Simulation summary

With MACE-MPA-0+D3(BJ) (machine-learned potential), we obtain for As₆Ga₅In (P3m1, #156) a formation enthalpy of -0.3 eV/atom.

With DFT (r2SCAN), we obtain for BaLi₂Mg₄ (I4/mmm, #139) a formation enthalpy of 0.0 eV/atom.

Calculations on CoCrRu (P2₁/m, #11) with DFT (r2SCAN) yield a formation enthalpy of 0.2 eV/atom.

With DFT (r2SCAN), we obtain for AlAuO₈Se₂ (C2/m, #12) a formation enthalpy of -1.1 eV/atom.

Calculations on AlO₂PSe₂ (P1, #1) with r²SCAN+D3(BJ) yield a formation enthalpy of -1.5 eV/atom.

With r²SCAN+U+rVV10, we obtain for Br₆KMgV (C2/c, #15) a formation enthalpy of -1.5 eV/atom.

With rev-vdW-DF2, we obtain for S₃Se₃Sn₂Zr (R3, #146) a formation enthalpy of -0.7 eV/atom.

With DFT (r2SCAN), we obtain for SrPdAgIn (R3m) a formation enthalpy of -0.5 eV/atom.

With BEEF-vdW, we obtain for MgPt₂SrTa (I4̄m2, #119) a formation enthalpy of -0.5 eV/atom.

Calculations on Rb2KCoH6 (Fm-3m) with DFT (r2SCAN) yield a formation enthalpy of -0.3 eV/atom.

With DFT (r2SCAN), we obtain for In₂₄MoO₇₂Si₂₃ (C2, #5) a formation enthalpy of -2.3 eV/atom.

Calculations on a two-dimensional (2D) nanosheet of AlInS₂Se (Cmc2₁, #36) (1L nanosheet) with rev-vdW-DF2 yield a formation enthalpy of -0.8 eV/atom.

Calculations on Al₂Cu₂Li₅ (P3̄m1, #164) with DFT (r2SCAN) yield a formation enthalpy of -0.1 eV/atom.

With r²SCAN+rVV10, we obtain for Cs₂Hg₂Te₄U (P2/m, #10) a formation enthalpy of -0.9 eV/atom.

Calculations on BiNa₄S₈Tb₃ (R3̄m, #166) with DFT (r2SCAN) yield a formation enthalpy of -1.8 eV/atom.

With r²SCAN+U, we obtain for Fe₂O₇P₂ (P1̄, #2) a formation enthalpy of -2.2 eV/atom.

With hybrid DFT (HSE06), we obtain for Cr₄MgMo (F4̄3m, #216) a formation enthalpy of 0.9 eV/atom.

Calculations on CuRhTa (Ama2, #40) with DFT (r2SCAN) yield a formation enthalpy of -0.3 eV/atom.

With PET-OMAD-S (machine-learned potential), we obtain for AgBaCaZn (Amm2, #38) a formation enthalpy of -0.2 eV/atom.

Calculations on CaO₂Y₂ (I4/mmm, #139) with r²SCAN+rVV10 yield a formation enthalpy of -2.5 eV/atom.

With DFT (r2SCAN), we obtain for AlNZr₃ (Cmcm, #63) a formation enthalpy of -1.1 eV/atom.

With WC, we obtain for AlIn₂NP₂ (P3m1, #156) (remark: doubtful: it includes the strain energy of another functional's geometry) a formation enthalpy of -0.1 eV/atom.

Calculations on Sc6MgAl2 (P42/mnm) with DFT (r2SCAN) yield a formation enthalpy of -0.2 eV/atom.

Calculations on AgCdScY (F4̄3m, #216) with DFT (PBEsol) yield a formation enthalpy of -0.3 eV/atom.

With DFT (r2SCAN), we obtain for Ba₂Ni₃Si₅ (Ibam, #72) a formation enthalpy of -0.4 eV/atom.

Calculations on Al₅Pb₂Te₂ (P4/m, #83) with r²SCAN+rVV10 yield a formation enthalpy of 0.0 eV/atom.

Calculations on Sc4Rh2AgIn (R-3m) with DFT (r2SCAN) yield a formation enthalpy of -0.7 eV/atom.

With DFT (PBEsol), we obtain for LuPtSn (P6̄2m, #189) a formation enthalpy of -1.1 eV/atom.

With DFT (r2SCAN), we obtain for Cr₂MoSe₄Te₂ (P3m1, #156) (remark: not the ground state; doubtful: it includes the strain energy of another functional's geometry) a formation enthalpy of -0.3 eV/atom.

Calculations on δ-CW with RPBE yield a formation enthalpy of -0.1 eV/atom. In the lab, it shows a formation enthalpy of -37.7 kJ/mol (298 K).

With DFT (r2SCAN), we obtain for Sr3MgPd3 (Cmcm) a formation enthalpy of -0.6 eV/atom.

With r²SCAN+U+rVV10, we obtain for CaMn5Cl12 (C2/m) a formation enthalpy of -1.8 eV/atom.